Simulation summary

Crystal	Symmetry	Theory	Remark	Result	experimental value
orthorhombic Bi₄Se₃S₃	#26	r²SCAN and r²SCAN+rVV10	-	electronic permittivity 13.6; ionic permittivity 57.1; refractive index 3.69; birefringence 0.603; reflectance below the gap 0.329; electronic polarisability 51.3 Å³ per formula unit	-
β-calcium metaphosphate	-	DFT (r2SCAN)	-	electronic permittivity 2.56; ionic permittivity 4.14; refractive index 1.60; birefringence 0.019; reflectance below the gap 0.053; electronic polarisability 9.38 Å³ per formula unit	refractive index 1.596 (β, at 589 nm, greatest principal value)
orthorhombic BaHgSe₂	#26	r²SCAN and r²SCAN+rVV10	-	electronic permittivity 7.03; ionic permittivity 7.58; refractive index 2.65; birefringence 0.046; reflectance below the gap 0.205; electronic polarisability 19.8 Å³ per formula unit	-
Cs2RhOCl5	Cmcm	r²SCAN+rVV10 and HSE06	-	electronic permittivity 3.30; ionic permittivity 2.77; refractive index 1.82; birefringence 0.064; reflectance below the gap 0.084; electronic polarisability 25.4 Å³ per formula unit	-
tetragonal KBS₂O₈	#130	DFT (r2SCAN)	-	electronic permittivity 2.37; ionic permittivity 2.71; refractive index 1.54; birefringence 0.026; reflectance below the gap 0.045; electronic polarisability 11.3 Å³ per formula unit	-
rhombohedral Ba₄SrHf₅O₁₅	#166	DFT (r2SCAN)	has imaginary modes	electronic permittivity 4.28; refractive index 2.07; birefringence 0.001; reflectance below the gap 0.121; electronic polarisability 45.1 Å³ per formula unit; highest polar longitudinal frequency 825 cm-1	-
tetragonal CaPdF₄	#140	DFT (r2SCAN)	-	electronic permittivity 2.76; ionic permittivity 3.42; refractive index 1.66; birefringence 0.077; reflectance below the gap 0.062; electronic polarisability 7.11 Å³ per formula unit	-
trigonal Mg₂Al₂Se₃S₂	#164	r²SCAN and r²SCAN+rVV10	-	electronic permittivity 5.07; ionic permittivity 3.99; refractive index 2.25; birefringence 0.072; reflectance below the gap 0.148; electronic polarisability 27.2 Å³ per formula unit	-
InNbF6	R-3	DFT (r2SCAN)	-	electronic permittivity 2.61; refractive index 1.62; birefringence 0.065; reflectance below the gap 0.055; electronic polarisability 12.6 Å³ per formula unit; highest polar longitudinal frequency 694 cm-1	-
monoclinic Tl₂C₂O₄ (thallous oxalate)	#14	DFT (r2SCAN)	-	electronic permittivity 3.88; ionic permittivity 8.63; refractive index 1.97; birefringence 0.262; reflectance below the gap 0.107; electronic polarisability 15.1 Å³ per formula unit	-
monoclinic BaCo₃(P₂O₇)₂	#14	hybrid DFT (HSE06)	-	electronic permittivity 2.89; refractive index 1.70; birefringence 0.036; reflectance below the gap 0.067; electronic polarisability 24.6 Å³ per formula unit	-
monoclinic MgMoF₅	#15	hybrid DFT (HSE06)	-	electronic permittivity 2.22; refractive index 1.49; birefringence 0.022; reflectance below the gap 0.039; electronic polarisability 6.52 Å³ per formula unit	-
triclinic BiVO(PO₄)	#2	hybrid DFT (HSE06)	-	electronic permittivity 3.98; refractive index 2.00; birefringence 0.088; reflectance below the gap 0.111; electronic polarisability 12.3 Å³ per formula unit	-
Y2GeO4(CO3)	P-1	hybrid DFT (HSE06)	-	electronic permittivity 3.28; refractive index 1.81; birefringence 0.078; reflectance below the gap 0.083; electronic polarisability 13.5 Å³ per formula unit	-
monoclinic Na₂ZnSi₃O₈	#4	DFT (r2SCAN)	-	electronic permittivity 2.48; ionic permittivity 4.15; refractive index 1.57; birefringence 0.024; reflectance below the gap 0.050; electronic polarisability 14.0 Å³ per formula unit	-
spherocobaltite (cobaltous carbonate)	-	hybrid DFT (HSE06)	-	electronic permittivity 3.28; refractive index 1.81; birefringence 0.225; reflectance below the gap 0.083; electronic polarisability 4.83 Å³ per formula unit	refractive index 1.6 (at 589 nm, along c, 298 K), size of the birefringence 0.254 (sphaerocobaltite)
orthorhombic CdZn₄Te₄Se	#44	hybrid DFT (HSE06)	-	electronic permittivity 7.09; refractive index 2.66; birefringence 0.015; reflectance below the gap 0.206; electronic polarisability 44.9 Å³ per formula unit	-
orthorhombic Sr₂ZnAs₂	#72	r²SCAN and r²SCAN+rVV10	-	electronic permittivity 8.68; ionic permittivity 8.99; refractive index 2.95; birefringence 0.231; reflectance below the gap 0.243; electronic polarisability 22.8 Å³ per formula unit	-
orthorhombic Ca₃NbN₃	#63	DFT (r2SCAN)	-	electronic permittivity 9.34; ionic permittivity 9.76; refractive index 3.06; birefringence 1.606; reflectance below the gap 0.257; electronic polarisability 21.0 Å³ per formula unit	-
triclinic Hf₇ZrO₁₆	#2	hybrid DFT (HSE06)	-	electronic permittivity 4.30; refractive index 2.07; birefringence 0.076; reflectance below the gap 0.122; electronic polarisability 34.7 Å³ per formula unit	-
IrSbP	P21/c	hybrid DFT (HSE06)	-	electronic permittivity 16.1; refractive index 4.01; birefringence 0.161; reflectance below the gap 0.361; electronic polarisability 11.1 Å³ per formula unit	-
monoclinic BaSiSe₃	#12	hybrid DFT (HSE06)	-	electronic permittivity 5.41; refractive index 2.33; birefringence 0.199; reflectance below the gap 0.159; electronic polarisability 20.1 Å³ per formula unit	-
monoclinic Bi₂CoSnO₆	#14	r²SCAN+U and PBEsol+U	-	electronic permittivity 6.73; refractive index 2.59; birefringence 0.055; reflectance below the gap 0.197; electronic polarisability 20.1 Å³ per formula unit; highest polar longitudinal frequency 592 cm-1	-
cubic RaHfO₃	#221	DFT (r2SCAN)	-	electronic permittivity 4.40; lowest optical vibration at Γ 113 cm⁻¹; highest vibration at Γ, with the longitudinal shift 636 cm⁻¹; mean frequency of the polar vibrations 183 cm⁻¹	-
tetragonal La₂MoO₆	#121	DFT (r2SCAN)	-	electronic permittivity 3.87; ionic permittivity 11.0; refractive index 1.97; birefringence 0.000; reflectance below the gap 0.106; electronic polarisability 17.4 Å³ per formula unit	-
FeZrTe	F-43m	hybrid DFT (HSE06)	-	electronic permittivity 16.8; refractive index 4.10; birefringence 0.000; reflectance below the gap 0.370; electronic polarisability 11.1 Å³ per formula unit	-
tetragonal BaCu₂Se₂	#139	hybrid DFT (HSE06)	-	electronic permittivity 7.82; refractive index 2.80; birefringence 0.002; reflectance below the gap 0.224; electronic polarisability 17.8 Å³ per formula unit	-
cubic Cs₂RbYF₆	#225	hybrid DFT (HSE06)	-	electronic permittivity 2.06; refractive index 1.44; birefringence 0.000; reflectance below the gap 0.032; electronic polarisability 14.1 Å³ per formula unit	-
monoclinic MnIn₂AlS₆	#15	r²SCAN and PBEsol+U	-	electronic permittivity 11.8; ionic permittivity 8.92; refractive index 3.43; birefringence 0.603; reflectance below the gap 0.301; electronic polarisability 39.6 Å³ per formula unit	-
H-LaBO3	P21/m	hybrid DFT (HSE06)	-	electronic permittivity 3.31; refractive index 1.82; birefringence 0.139; reflectance below the gap 0.084; electronic polarisability 6.68 Å³ per formula unit	LaBO3 (Pnma): refractive index 1.882 (at 589 nm, greatest principal value)
orthorhombic C₂H₃ClCuN	#62	r²SCAN and r²SCAN+rVV10	has imaginary modes	electronic permittivity 3.17; refractive index 1.78; birefringence 0.310; reflectance below the gap 0.079; electronic polarisability 9.66 Å³ per formula unit; highest polar longitudinal frequency 3123 cm-1	-
rhombohedral CrSiTe₃ (chromium silicon tritelluride)	#148	r²SCAN+rVV10 and PBEsol+U	-	electronic permittivity 15.2; ionic permittivity 0.97; refractive index 3.90; birefringence 0.938; reflectance below the gap 0.350; electronic polarisability 27.5 Å³ per formula unit	-